Calculated properties

r²SCAN run on Co2NiCu3Sn6 (space group R-3), at 8 GPa finished: lowest optical-branch frequency at the BZ center (negative for an imaginary mode) = 82.82 cm-1
HSE06 run on RbKGa3 (space group I4/mmm) finished: computed Eg = 0.6 eV
HSE06 run on Nb2V3Fe (space group R-3m) finished: lowest optical-branch frequency at the BZ center (negative for an imaginary mode) = 129.8 cm-1
r2SCAN+rVV10 run on C16H7CuN9 (space group P-1) finished: hole effective mass at 2 degrees from the crystallographic a direction = 3.4 mₑ, hole eff. mass (7° from c) = 12 mₑ